Calculated properties

rhombohedral Sb2Te3 (space group R-3m), electrons / r²SCAN+SOC (remark: The undoped crystal's own electrons and holes change the coefficient by 10 μV/K or more up to 10¹⁸ per cm³ at 300 K, up to 10¹⁹ at 600 K and up to 10²⁰ at 900 K, and the second set's often at heavier doping and lower temperature too. Those values, of which some even have their sign reversed, hang on the gap, and on giving electrons and holes the same relaxation time. r2SCAN usually makes a gap too narrow. HSE06 gives these bands a gap of 0.04 eV) / peak thermoelectric power factor per relaxation time at 300 K 13 ×10¹⁰ W/(m K² s) / peak thermoelectric power factor per relaxation time at 600 K 47 ×10¹⁰ W/(m K² s)
Tl4Nb2S11 (space group P-1, No. 2), on the r2SCAN+rVV10 structure / HSE / calculated energy gap 1.85 eV
Bi12TiO20 (space group I23), interstitial O / HSE / transition level (0/+2) above Ev 0.86 eV / transition level (0/+2) below Ec 2.67 eV / transition level (-2/0) above Ev 1.57 eV / transition level (-2/0) below Ec 1.96 eV
La2Ni2Ag (space group P4/mbm, No. 127), (101) surface plane, 11.8 Å film / r²SCAN / WF 2.70 eV
Ca3SnF2 (space group Cmcm, No. 63), -0.8% biaxial strain in the (001) plane / r²SCAN / a-axis length 8.904 Å / lattice parameter b 11.52 Å / lattice constant c 5.289 Å / theoretical density 3.391 g/cm3 / mean nearest-neighbour distance 2.449 Å / shortest F–neighbor distance in the first coordination shell 2.268 Å
KFeH4P4O14 (space group P-1, No. 2) / r²SCAN+rVV10 / theoretical density 2.76 g/cm3 / formation energy ΔEcp relative to the most competing phases -14 meV/atom / cohesive energy per atom 4.93 eV atom⁻¹
Cu2TlInS4 (space group I-4, No. 82), tin dopant on a thallium site, 1 in 4 / r²SCAN50 / calculated widest band gap in the vicinity of the Fermi level 1.538 eV / calculated energy of the lowest unoccupied state relative to the highest occupied state 0.000 eV
Sr5Ag4In (space group P4/mmm) / r²SCAN / R(450 nm) 50 % / R(550 nm) 44 % / R(633 nm) 44 % / R(650 nm) 44 %
ε-Fe3Ge / r²SCAN / elastic constant C11 233 GPa / elastic constant C12 100 GPa / elastic constant C13 78.3 GPa / elastic constant C33 287 GPa / elastic constant C44 34.6 GPa
CsTlGeOSe2 (space group C2/m, No. 12) / HSE / calculated energy gap 2.88 eV
Pd6InTe2 (space group P-62m) / r²SCAN / Pd 4d partial density of states at the Fermi level per eV per Pd atom 0.27 / In 5s partial density of states at the Fermi level per eV per In atom 0.055 / In 5p partial density of states at the Fermi level per eV per In atom 0.26 / Te 5s partial density of states at the Fermi level per eV per Te atom 0.066 / Te 5p partial density of states at the Fermi level per eV per Te atom 0.50
Pt15Zn4Sn (space group P4/mmm, No. 123) / r²SCAN / L* (CIELAB colour) 84 / color coordinate a* -2 / CIELAB b* 2 / CIELAB chroma 3
YNi2Si2 (space group I4/mmm, No. 139) / r²SCAN / free-carrier plasma frequency 5.07 eV / root mean square (RMS) electron velocity on the Fermi surface 4.88 ×10⁵ m/s / ρ0λ product 10.4 ×10⁻¹⁶ Ω m² / lowest Drude plasma frequency 4.62 eV / maximum plasma frequency 5.86 eV / electrical resistivity times electron mean free path (ρ·λ) for transport along the best axis 8.50 ×10⁻¹⁶ Ω m²
MgZn5Se2Te4 (space group P3m1, No. 156), +2.4% biaxial strain in the (0001) plane, other dimensions held / PET-OMat-S (machine-learned potential) / energy relative to the unstrained structure 9.863 meV/atom / mean in-plane stress (negative in compression) 2.192 GPa
NiTcI6 (space group P-31m, No. 162) / r²SCAN+U+rVV10 / energy above the convex hull 21 meV/atom / theoretical density 5.46 g/cm3 / ΔEf with SOC -0.208 eV atom⁻¹
Ca2InBi5 (space group I4/mmm, No. 139) / DFT-LDA / electronic density of states near the Fermi level (within about 0.4 eV) 0.504 states/eV per atom
Ca2Rh3P3 (space group Immm, No. 71) / r²SCAN / closest P–P contact distance 2.27 Å / nearest-neighbour bond length d(Rh–P) 2.29 Å / nearest-neighbour bond length d(Ca–Rh) 2.98 Å / nearest-neighbour bond length d(Ca–P) 3.01 Å
CdMg4O5 (space group I-4m2, No. 119) / r²SCAN / compression modulus 121 GPa
C12H8N2O4Pd (space group P21/c) / r²SCAN / r2SCAN band gap without spin-orbit coupling 2.27 eV
MgGeP2 (space group I-42d), P vacancy, in the growth that favours it most / r²SCAN with HSE06 band edges (remark: further charges may be stable) / defect formation energy E^f for a mid-gap Fermi level 2.23 eV
Sc2MgN (space group Cmcm, No. 63) / r²SCAN / density of electronic states at εF 0.64 per eV per atom
RbNa2SbS4 (space group I-42m, No. 121) / r²SCAN+rVV10 / atomic volume 27.8 Å³ per atom
Lu4MnS7 (space group Cm, No. 8) / r²SCAN / energy above the convex hull 48 meV/atom / cohesive energy per atom 5.51 eV atom⁻¹ / theoretical density 6.50 g/cm3
IrSbP (space group P21/c, No. 14), mobile holes (h⁺) / r²SCAN+SOC (remark: The undoped crystal's own electrons and holes change the coefficient by 10 μV/K or more up to 10¹⁸ per cm³ at 900 K, and the second set's often at heavier doping and lower temperature too. Those values hang on the gap, and on giving electrons and holes the same relaxation time. r2SCAN usually makes a gap too narrow. HSE06 gives these bands a gap of 1.39 eV) / thermopower S with 1e+18 carriers/cm³ at 600 K 639 uV/K / thermopower S with 1e+19 carriers/cm³ at 600 K 442 uV/K / thermopower S with 1e+20 carriers/cm³ at 600 K 254 uV/K / thermopower S with 1e+21 carriers/cm³ at 600 K 98 uV/K